DFT results

Task: estimate the DFT-r2SCAN result for Hf2RuAu3 (P4mm, No. 99).
Answer: E_f -0.6 eV/atom

Task: estimate the DFT-r2SCAN result for Y2Ni4GaGe3 (P-4m2, No. 115).
Answer: E_f -0.7 eV/atom

Q: What does r2SCAN+rVV10 give for BaSrAs3 (Cmmm)?
A: The E_f is -1.0 eV/atom.

Q: What does DFT-r2SCAN give for LaSc3N4 (P-6m2)?
A: The E_f is -1.8 eV/atom.

Task: estimate the DFT-r2SCAN result for CuAlGe (F-43m, No. 216).
Answer: E_f -0.1 eV/atom

Task: estimate the DFT-r2SCAN result for Sr2Ag3InGe4 (P-4m2, No. 115).
Answer: E_f -0.3 eV/atom

Q: What does DFT-r2SCAN give for Rb2HfO3 (Cmcm)?
A: The E_f is -2.7 eV/atom.

Q: What does r2SCAN+rVV10 give for Na3Mn2CrTe6 (C2/m, No. 12)?
A: The E_f is -0.7 eV/atom.

Task: estimate the DFT-PBEsol result for K3AlP2 (C2/c, No. 15).
Answer: E_f -0.3 eV/atom

Q: What does DFT-r2SCAN give for FeCoRhZn (F-43m, No. 216)?
A: The E_f is -0.2 eV/atom.

Q: What does DFT-HSE06 give for EuAl2GaSi (I4mm)?
A: The E_f is -0.4 eV/atom.

Task: estimate the DFT-r2SCAN result for La2IrSi (Amm2, No. 38).
Answer: E_f -0.8 eV/atom